Calculated properties

Q: What does r2SCAN with HSE06 band edges give for O vacancy in ZnRh2O4 in Fd-3m?
A: The ε(0/1-) − E_v is 2.32 eV, the E_c − ε(0/1-) is 0.59 eV, the ε(1-/2-) − E_v is 2.65 eV and the E_c − ε(1-/2-) is 0.26 eV.

Q: What does BEEF-vdW give for trigonal GaSiO3 in No. 162 (remark: without LO-TO splitting)?
A: The top zone-centre optical mode is 780 1/cm.

Q: What does r2SCAN+rVV10 give for Ru(0001) on Hf-ended SrHfO3(101) (orthorhombic perovskite structure) (remark: this method failed a lab check: a work of adhesion's change between two substrates)?
A: The ideal work of separation (W_sep) is 1.63 J/m², the W_adh (upper limit 2 × metal surface energy) is 1.63 J/m² and the Young–Dupré contact angle is 120 deg.

Task: estimate the DFT-r2SCAN result for rhombohedral HfTa2Mn9 in No. 166.
Answer: volume per atom 14.5 Å3/atom

Task: estimate the r2SCAN+rVV10 result for LiCl(100) on a SiO2(001) (P41212) substrate.
Answer: minimum distance across the interface d_min 1.84 Å and interface dipole Δ -2.19 eV

Task: estimate the r2SCAN + SOC result for monoclinic Cu2ZrSe2S in No. 12 (remark: The undoped crystal's own electrons and holes change the coefficient by 10 μV/K or more up to 10¹⁸ per cm³ at 600 K and up to 10¹⁹ at 900 K, and the second set's often at heavier doping and lower temperature too. Those values hang on the gap, and on giving electrons and holes the same relaxation time. r2SCAN usually makes a gap too narrow).
Answer: intrinsic carrier concentration n_i at T = 300 K 1.5e+14 cm⁻³, intrinsic carrier concentration n_i at T = 600 K 2.4e+17 cm⁻³ and intrinsic carrier concentration n_i at T = 900 K 4e+18 cm⁻³

Q: What does r2SCAN + SOC give for YbCd2Sb2 in P-3m1 (remark: The undoped crystal's own electrons and holes change the coefficient by 10 μV/K or more up to 10²¹ per cm³ at 300 K, up to 10²¹ at 600 K and up to 10²¹ at 900 K, and the second set's often at heavier doping and lower temperature too. Those values, of which some even have their sign reversed, hang on the overlap, and on giving electrons and holes the same relaxation time. r2SCAN can close a real gap)?
A: The undoped Seebeck coefficient α at 300 K (scattering rate ∝ DOS) is -98 uV/K, the undoped Seebeck coefficient α at 600 K (scattering rate ∝ DOS) is -66 uV/K and the undoped Seebeck coefficient α at 900 K (scattering rate ∝ DOS) is -54 uV/K.

Q: What does DFT-HSE06 give for LiBiCu2O4 in P4/nmm?
A: The size of the largest magnetic moment inside any copper atomic sphere is 0.70 μB and the size of the largest magnetic moment inside any oxygen atomic sphere is 0.12 μB.

Q: What does r2SCAN with HSE06 band edges give for N vacancy in Sr3BN3 in P4/mmm (site 1c at 0.5 0.5 0) (remark: further charges may be stable)?
A: The no-phonon line energy for hole trapping by the defect in charge state +1 is 0.91 eV, the lattice relaxation energy for hole capture by the +1 charge state is 0.40 eV, the mean phonon energy E_ph for capture of a hole by the +1 charge state is 40 meV, the lower limit of the Huang-Rhys parameter for hole capture at q = +1 is 9.9, the ΔE_b (classical, nonradiative hole capture, q = +1) is 0.16 eV and the photoluminescence peak energy for radiative recombination of a valence-band hole with the defect in charge state +1 is 0.51 eV.

Q: What does r2SCAN+rVV10 give for Imm2 Cu2GeTe3(101) on Pmn21 Cu2CdSiSe4(110)?
A: The minimum distance across the interface d_min is 2.38 Å and the interface dipole Δ is -0.03 eV.

Task: estimate the PET-OMat-S (machine-learned potential) result for the (110) tetragonal W5Ir4Ni surface in No. 123 (film 7.7 angstroms in thickness).
Answer: surface energy 3.15 J/m²

Task: estimate the DFT-r2SCAN result for orthorhombic CsHgZnF6 in No. 74.
Answer: formation energy from the elements -2.13 eV per atom

Task: estimate the DFT-r2SCAN result for monoclinic Ag6AuS4 in No. 8.
Answer: D(E_F) with spin-orbit interaction 0.57 per eV per atom

Q: What does HSE06 + SOC give for orthorhombic Ba4In6O13 in No. 45?
A: The S (undoped, 900 K) is -322 uV/K.

Q: What does DFT-r2SCAN give for hexagonal Y8AgIn3 in No. 186?
A: The mean Bader atomic volume of yttrium is 20.5 Å^3, the mean Bader atomic volume of silver is 40.6 Å^3 and the mean Bader atomic volume of indium is 44.8 Å^3.

Q: What does r2SCAN+rVV10 give for Re(0001) on a ferroelectric orthorhombic ZrO2(110) substrate?
A: The minimum distance across the interface d_min is 2.09 Å and the interface dipole Δ is 1.71 eV.

Q: What does DFT-r2SCAN give for tetragonal LaRhCuGe2 in No. 119?
A: The nearest-neighbour Cu–Ge distance is 2.47 Å, the nearest-neighbour Rh–Ge distance is 2.47 Å and the nearest-neighbour La–Ge distance is 3.28 Å.

Q: What does r2SCAN with HSE06 band edges give for the lithium interstitial in hexagonal diamond Si (under the most favorable growth conditions for the defect)?
A: The E_f(q = +1, E_F = E_VBM) is -0.05 eV and the E_f(q = 0, E_F = E_VBM) is 0.90 eV.

Q: What does DFT-r2SCAN give for hexagonal Hf3Cu2Zn3 in No. 189?
A: The C_abs/V of a small sphere in water (400–700 nm) is 17 μm²/μm³ and the C_abs/V of a small sphere in water (700–1350 nm) is 5.0 μm²/μm³.

Task: estimate the PET-OMAD-S (machine-learned potential) result for Cu3PS4 in I-42m.
Answer: lowest zone-center optical phonon frequency (negative if imaginary) 71.29 1/cm

Q: What does derived from diffusion Monte Carlo on cohesion (with LDA's fixed nodes) and from the RPA on formation and cohesion (on r2SCAN's orbitals) give for tetragonal BeSi(AsO4)2 in No. 81?
A: The RPA underestimate of E_coh is 0.29 eV per atom.

Task: estimate the DFT-r2SCAN result for RbClO4 in Pnma.
Answer: energy above the hull (EAH) 19 meV per atom, crystal binding energy relative to isolated atoms 2.98 eV per atom and crystal density 3.07 g/cc
When it is measured, the density is 3.04 g/cm³ (298 K).

Q: What does DFT (LDA) give for orthorhombic GaAl2As2Sb in No. 44?
A: The calculated electronic band gap is 0.95 eV.

Task: estimate the DFT-r2SCAN result for tetragonal Sc10C3Sb4 in No. 139.
Answer: plasma frequency 2.99 eV, Fermi-surface rms average of v_F 3.02 ×10⁵ m/s, bulk resistivity × electron mean free path 18.2 ×10⁻¹⁶ Ω m², minimum unscreened plasma frequency 1.84 eV, ω_p,max 3.42 eV and resistivity scaling figure of merit ρλ for the best axis 13.9 ×10⁻¹⁶ Ω m²

Task: estimate the DFT-r2SCAN result for D022 NbPd3.
Answer: electrical resistivity at 300 K 13.0 μΩ cm

Task: estimate the DFT-r2SCAN result for orthorhombic CsSnF3 in No. 62.
Answer: wavenumber of the most intense Raman band 52 1/cm, area fraction of the most intense Raman line in per cent 16, absolute Raman scattering efficiency of the strongest line 35 ×10⁻⁹ per cm per sr, differential Raman cross section per unit volume summed over all lines 220 ×10⁻⁹ per cm per sr and average electronic dielectric constant 2.69

Q: What does r2SCAN+rVV10 with HSE06 band edges give for sulfur on the indium site in tetragonal In2Se2S in No. 109 (remark: From another starting structure this defect rearranged the whole cell, so a lower form exists, its energies are upper limits, and its levels may be wrong)?
A: The luminescence band width at 300 K for capture of an electron by the defect with charge 0 is 0.37 eV.

Q: What does r2SCAN+rVV10 with HSE06 band edges give for Al(111)/BaSe(100) (remark: this method failed a lab check: a barrier's change between two metals on one substrate)?
A: The E_c − E_F at the interface is 0.426 eV and the E_F − E_v at the interface is 2.24 eV.

Task: estimate the DFT-r2SCAN result for orthorhombic ordered Cd0.4Zn0.6In0.2Ga0.8AsS in No. 25.
Answer: formation energy from the elements -0.65 eV per atom

Q: What does MEAM (force field) give for hexagonal Mn5Ni in No. 189?
A: The volume per atom is 12.2 Å3/atom.

Task: estimate the v2-sregTM result for TaW6Mo in P4/mmm.
Answer: DOS within ~0.2 eV of E_F 0.370 states/eV per atom

Q: What does DFT-r2SCAN give for orthorhombic PdTeSe in No. 31?
A: The bulk modulus is 76 GPa.